DFT results

AlAgPtRu (space group F-43m, No. 216); DFT-PBEsol (remark: another spin order may be lower); magnetic moment per formula unit 0.71 μB
Co4Fe3Lu2B3 (space group P6/mmm, No. 191); DFT-r2SCAN (remark: the magnetic order is undecided); magnetic moment per formula unit 8.49 μB
Fe3VScLu (space group P6_3mc, No. 186); DFT-r2SCAN; magnetic moment per formula unit 2.72 μB
CoAlRuTa (space group Pmmm, No. 47); DFT-r2SCAN (remark: another spin order may be lower); magnetic moment per formula unit 0.99 μB